Simulation summary

[r2SCAN with spin–orbit coupling] BiInSe2 (C2/m) (remark: The undoped crystal's own electrons and holes change the coefficient by 10 μV/K or more up to 10²⁰ per cm³ at 300 K, up to 10²⁰ at 600 K and up to 10²⁰ at 900 K, and the second set's often at heavier doping and lower temperature too. Those values hang on the overlap, and on giving electrons and holes the same relaxation time. r2SCAN can close a real gap. HSE06 gives these bands no gap): undoped carriers of each sign (300 K) = 8.3e+19 per cm³, undoped carriers of each sign (600 K) = 9.8e+19 per cm³, undoped carriers of each sign (900 K) = 1.2e+20 per cm³
[r2SCAN+rVV10] V2MoTe2Se4 (#156): magnetisation = 0.00 T, spin polarisation at Fermi level = -3 %